Calculated properties

Calculations on VRuPtAu [Pmmm, orthorhombic] with r²SCAN (remark: doubtful) yield a volume of the unit cell of 59.74 Å³, a number of formula units Z of 1 and a volume per atom of 14.94 Å³.